KMgF3 (100) [Pm-3m] on a Sb2Se3 (100) [Pnma] substrate; r2SCAN+rVV10 with HSE06 band edges; VBO (KMgF3 relative to Sb2Se3): -3.86 eV; CBO (KMgF3 relative to Sb2Se3): 4.60 eV